{"compound": "F6SrZn2", "space_group": "#162", "system": "-2% uniaxial strain along [1-100]", "method": "DFT-r2SCAN", "lowest q = 0 optical phonon frequency ν_opt (minus sign if imaginary) [cm⁻¹]": 93.14, "average high-frequency dielectric constant": 2.184, "n_∞ (orientational average)": 1.478}
{"compound": "As3In4N", "space_group": "#25", "method": "DFT-PBEsol", "lowest q = 0 optical phonon frequency ν_opt (minus sign if imaginary) [cm⁻¹]": 43.03}